Calculated properties

| Compound | Space group | Case | Method | Formation energy with Fermi level in mid gap [eV] |
|---|---|---|---|---|
| Zn₂GaO₂N | Cmc2₁ | F_{O} center, atomic chemical potentials pinned by the products of host decomposition | r²SCAN with HSE06 band edges | -0.34 |